Simulation summary

compound & symmetry & theory & remark & result \\
\hline
cubic LaCuSn & No. 216 & r2SCAN & - & unit-cell volume 304.9 Å³; number of atoms in the cell 12 \\
orthorhombic RbPbSb & No. 44 & r²SCAN+rVV10 & - & unit-cell volume 450.2 Å³; number of formula units Z 4 \\
monoclinic ScNb3O6 & No. 8 & r2SCAN & - & unit-cell volume 245.2 Å³; number of formula units Z 2 \\
rhombohedral chromium(III) telluride & No. 148 & PBE+D2 & - & unit-cell volume (hexagonal axes, Z = 6) 742.8 Å³; volume per atom 24.76 Å³ \\
orthorhombic CaIrB & No. 64 & r2SCAN & - & unit-cell volume (24 atoms) 431.0 Å³; volume per atom 17.96 Å³ \\
hexagonal ZrBeB & No. 187 & r2SCAN & - & unit-cell volume 35.25 Å³; number of formula units Z 1 \\
MnSnO3 & R32 & PBEsol & not the ground state & unit-cell volume (hexagonal axes, 30 atoms) 357.7 Å³ \\
cubic Ba3Ir4Sn4 & No. 217 & PBE & - & unit-cell volume 570.9 Å³; number of formula units Z 2 \\
hexagonal CoNiSi & No. 194 & PBEsol & - & unit-cell volume (6 atoms) 62.67 Å³ \\
Ba3Ca2Ge3 & Cmcm & r2SCAN & - & unit-cell volume (32 atoms) 1086 Å³; volume per atom 33.94 Å³ \\
tetragonal Zr3NbPd2 & No. 123 & PBEsol & - & unit-cell volume (Z = 1) 111.0 Å³ \\
orthorhombic WO(PO4) & No. 19 & r²SCAN+U & - & unit-cell volume (Z = 4) 387.5 Å³ \\